1. Y₃In₃HfSe₈ (#166): r²SCAN+rVV10 (remark: without LO-TO splitting) highest-frequency Γ mode without LO–TO splitting 210 cm-1
2. Li₃AsS₃Te (#160): MACE-MPA-0 (machine-learned potential) (remark: without LO-TO splitting) highest-frequency Γ mode without LO–TO splitting 437 cm-1
3. ZrNi₂Hg₃ (#191): HSE (remark: without LO-TO splitting) highest-frequency Γ mode without LO–TO splitting 257 cm-1
4. strontium chloride hydroxide (#186): r²SCAN (remark: without LO-TO splitting) highest-frequency Γ mode without LO–TO splitting 3768 cm-1
5. LuSc₅N₆ (#164): GGA-PBEsol (remark: without LO-TO splitting) highest-frequency Γ mode without LO–TO splitting 637 cm-1
6. AgSb₂TeSe₃ (#166): r²SCAN+rVV10 (remark: without LO-TO splitting) highest-frequency Γ mode without LO–TO splitting 207 cm-1
7. SrBiMnFeO₆ (#146): r²SCAN+U (remark: without LO-TO splitting) highest-frequency Γ mode without LO–TO splitting 674 cm-1
8. Sr₂CuO₂Cl (#166): r²SCAN (remark: without LO-TO splitting) highest-frequency Γ mode without LO–TO splitting 647 cm-1
9. NiPt₅ (#65): r²SCAN (remark: without LO-TO splitting) highest-frequency Γ mode without LO–TO splitting 204 cm-1
10. AsTeBr (#160): HSE06+D3 (remark: without LO-TO splitting) highest-frequency Γ mode without LO–TO splitting 251 cm-1
11. ZnFeSnO₄ (#74): r²SCAN+U (remark: without LO-TO splitting) highest-frequency Γ mode without LO–TO splitting 631 cm-1
12. TaRu₂Sb (#123): GGA-PBEsol (remark: without LO-TO splitting) highest-frequency Γ mode without LO–TO splitting 211 cm-1
13. Si₂SnGe (#9), uniaxial strain ε = +2% along [001]: HSEsol (remark: without LO-TO splitting) highest-frequency Γ mode without LO–TO splitting 486 cm-1
14. InNbO₃ (#148): r²SCAN (remark: without LO-TO splitting) highest-frequency Γ mode without LO–TO splitting 757 cm-1
15. Cd₃Hg₂S₄Te (#44), (100)-plane biaxial strain: -1.5%: r²SCAN (remark: without LO-TO splitting) highest-frequency Γ mode without LO–TO splitting 274 cm-1
16. In₂SeS (#160): PBEsol+D3 (remark: without LO-TO splitting) highest-frequency Γ mode without LO–TO splitting 274 cm-1